BEEF-vdW run on PdIrTe3 (Cmc21) finished: unit-cell volume (Z = 4) = 486.7 Å³